First-principles data

According to r2SCAN+D4, a 2D sheet of As (P-3m1) (number of layers: 1) has a cleavage energy of 0.24 J/m^2. According to PBEsol, BaCu2Al (P63/mmc) has a bulk modulus B0 of 54 GPa. According to MS2, Cs2Rb2Au2HCl (P2/m) (remark: doubtful: it includes the strain energy of another functional's geometry) has an energy relative to the composition-weighted average of Cs4Au2HCl and Rb4Au2HCl in their P2/m forms of 3.870 meV/atom. At the r²SCAN level, Hf2AlN3 (Immm) (keeping the Hf2ZrN3 lattice) shows a min. optical phonon freq. at Γ (imag. as negative) of -100.3 cm⁻¹. At the r2SCAN+rVV10 with HSE06 band edges level, a Ba_Au center in Au3NbTe4 (P-43m) (under the most favorable growth conditions for the defect) (remark: further charges may be stable) shows a formation energy in the +1 charge state with the Fermi level at the valence band maximum of 1.77 eV and a formation energy in the 0 charge state with the Fermi level at the valence band maximum of 2.73 eV. According to LDA, Hf2Ti2N3Cl2 (P-3m1) has a mass per unit volume of 8.03 g cm⁻³, a ΔE vs. competing phases of 27 meV/atom and a density of states at the Fermi level of 0.34 per eV per atom. At the r2SCAN+rVV10 with HSE06 band edges level, Si on Se's site in SiSe2 (I4/mcm) (remark: further charges may be stable) shows an E_ZPL (hole capture, initial charge -1) of 1.58 eV, an E_rel (h⁺ capture at q = -1) of 0.22 eV, a ⟨ħω⟩ (h⁺ capture, initial q = -1) of 47 meV, a classical barrier height Eb for nonradiative h⁺ capture at q = -1 of 2.11 eV, an emission maximum assuming radiative hole capture by a center of charge -1 of 1.36 eV and a 300 K emission peak width (FWHM) for capture of a VBM hole by the -1 charge state of 0.28 eV. At the MACE-MPA-0 (machine-learned potential) level, Zr5Hg (P4/mmm) shows a V/N of 22.8 A^3/atom. According to r2SCAN+SOC, electrons in the conduction band of Au2P3 (C2/m) (remark: The undoped crystal's own electrons and holes change the coefficient by 10 μV/K or more up to 10¹⁹ per cm³ at 300 K, up to 10²⁰ at 600 K and up to 10²⁰ at 900 K, and the second set's often at heavier doping and lower temperature too. Those values, of which some even have their sign reversed, hang on the overlap, and on giving electrons and holes the same relaxation time. r2SCAN can close a real gap. HSE06 gives these bands no gap) has a S (600 K, doping 1e+18 cm⁻³) of 12 uV/K, a S (600 K, doping 1e+19 cm⁻³) of 7 uV/K, a S (600 K, doping 1e+20 cm⁻³) of -37 uV/K and a S (600 K, doping 1e+21 cm⁻³) of -52 uV/K. At the r²SCAN level, LaCuC (C2/m) shows a magnitude of the Cu quadrupole coupling constant of 29.9 MHz, a maximum copper nuclear quadrupole resonance (NQR) frequency of 15.3 MHz, a Vzz at the C nucleus of -5.20 ×10²¹ V/m² and a carbon electric field gradient (EFG) asymmetry parameter of 0.05. According to r2SCAN+U, Fe3TiSn2(PO4)6 (R3) has a bulk modulus B0 of 62 GPa. At the r²SCAN level, Ca4MgAl2Si3O14 (P1) shows a ΔEf of -3.26 eV per atom. According to PBEsol+DMFT, MnSnS4 (P2/m) (+3% shear, axes [010] and [001]) has a largest long-lived d-shell local moment in the paramagnetic state of 3.104 Bohr magnetons and a maximum instantaneous local moment of a d shell of 3.343 Bohr magnetons. At the r²SCAN level, a H_i^{0} center in AlBAs2 (P1) (24-atom supercell, referenced to the pure elements) shows a ΔEf of 1.47 eV. At the HSE06+SOC level, Zn2Si2AsP3 (C2) shows a thermopower S (undoped, best-conducting direction, 900 K) of -33 uV/K, an intrinsic Seebeck coefficient along the second most conductive axis at 900 K of -296 uV/K and an intrinsic thermopower along the third most conductive direction at 900 K of -75 uV/K. At the r²SCAN level, Mo2PtB2 (Immm) shows a ΔEf of -0.38 eV per atom.